Calculated properties

tetragonal Cu2TlAlTe4 (space group I-42m, #121)
functional: r²SCAN
volume of the conventional unit cell (Z = 2): 469.9 Å³

monoclinic LuRe2FeO8 (space group P2/c, #13)
functional: PBE+U
conventional cell volume: 289.4 Å³
number of formula units Z: 2

tetragonal Ti3Ru2Cu (space group P4/mmm, #123)
functional: GGA-PBEsol
volume of the conventional unit cell: 84.51 Å³
number of atoms in the cell: 6
volume per atom: 14.09 Å³

rhombohedral Sc6MoO12 (space group R-3, #148)
functional: r²SCAN
cell volume V (hexagonal axes): 644.1 Å³
number of formula units Z: 3
volume per atom: 11.30 Å³

La3NiPt2In3 (space group P-62m)
functional: r²SCAN
unit cell volume (9 atoms): 211.4 Å³

tetragonal MgHg2ZnS4 (space group I-42m, #121)
functional: r²SCAN+rVV10
unit cell volume: 369.4 Å³
number of formula units Z: 2
volume per atom: 23.09 Å³

monoclinic Mo3O5 (space group P2_1/c, #14)
functional: r²SCAN+U
volume of the unit cell (32 atoms): 376.0 Å³

body-centered cubic yttrium
functional: r²SCAN+rVV10
unit cell volume: 66.64 Å³
number of atoms in the cell: 2
volume per atom: 33.32 Å³

ScZrBi (space group I4/mmm)
functional: r²SCAN
volume of the unit cell: 291.6 Å³
number of formula units Z: 4
volume per atom: 24.30 Å³

monoclinic RbTiSe2 (space group C2/c, #15)
functional: r²SCAN
unit cell volume: 528.5 Å³
number of formula units Z: 4

Ca2ScZrSb4 (space group P2/m)
functional: r²SCAN+rVV10
volume of the unit cell: 225.1 Å³
number of formula units Z: 1
volume per atom: 28.14 Å³

hexagonal TaCoGe (space group P6_3mc, #186)
functional: GGA-PBEsol
unit-cell volume (6 atoms): 84.78 Å³
volume per atom: 14.13 Å³

trigonal WSiO5 (space group P321, #150)
functional: r²SCAN+rVV10
volume of the unit cell (Z = 2): 199.5 Å³

tetragonal Mg5Ag4 (space group I4/mmm, #139)
functional: r²SCAN
cell volume: 335.5 Å³
number of formula units Z: 2

Cs2MgCl4 (space group I4/mmm)
functional: r²SCAN
unit cell volume (14 atoms): 441.6 Å³
volume per atom: 31.54 Å³

diindium pentatelluride(I) (space group Cc, #9)
functional: r²SCAN+rVV10
conventional cell volume: 982.0 Å³
number of atoms in the cell: 28

B2 CoFe (space group Pm-3m)
functional: MEAM (force field)
unit-cell volume: 23.36 Å³
number of atoms in the cell: 2
volume per atom: 11.68 Å³

monoclinic Cr2CoGa (space group P2/m, #10)
functional: r²SCAN
volume of the unit cell (Z = 4): 201.8 Å³

tetragonal Ta4CrC4 (space group I4/m, #87)
functional: GGA-PBEsol
volume of the conventional unit cell: 205.2 Å³
number of atoms in the cell: 18

tetragonal PdCuSb4 (space group P4/mmm, #123)
functional: r²SCAN
conventional cell volume (Z = 1): 142.7 Å³
volume per atom: 23.78 Å³

Pd2In3 (space group P-3m1)
functional: HSE
volume of the conventional unit cell: 100.3 Å³
number of atoms in the cell: 5

triclinic Pb7PdGa16Te16Se16 (space group P1, #1)
functional: HSEsol
unit cell volume: 1609 Å³
number of atoms in the cell: 56
volume per atom: 28.73 Å³

cubic Li2TlAl (space group F-43m, #216)
functional: r²SCAN
conventional cell volume (16 atoms): 287.4 Å³
volume per atom: 17.96 Å³

B1-molybdenum mononitride (space group Fm-3m, #225)
functional: PET-OMat-S (machine-learned potential)
conventional cell volume: 81.74 Å³
number of formula units Z: 4